First-principles data

1. SbAsTe3 (P21/m): DFT (r2SCAN) calculated Eg 0.35 eV
2. Ca3CoO6 (#5): r2SCAN+U calculated Eg 0.48 eV